Simulation summary

* GaPd$_6$Zr [P4/mmm, no. 123], Cu at the Pd position (next to 2 Ga, 8 Pd and 2 Zr), site fraction 1/24: DFT (PBEsol) (remark: doubtful) density of states within about 0.4 eV of the Fermi energy 0.377 states/eV per atom